Simulation summary

Tl₂TiO₃ (space group Pnma, #62) by G0W0 from r2SCAN → computed direct–fundamental quasiparticle gap difference (G₀W₀, electron–hole interaction neglected) 0.00 eV